DFT results

Within HSE, KCu7CdO8Se2Cl9 (space group C2/m) is found to have a calculated band gap of 2.9 eV. C16H12Cl2CoN8 (space group P-1) was studied in HSE, where its calculated band gap equals 3.6 eV. Within rev-vdW-DF2, a (010)-oriented film of MoW2Nb (about 9 Å thick (on the ordered crystal's own axes), with Co for the outermost Mo) is found to have a calculated band gap of 0.0 eV. AgF (space group Pmmn) was studied in HSE, where its calculated band gap equals 1.0 eV. In experiments on AgF (rocksalt, Fm-3m), the band gap is 2.8 eV (indirect).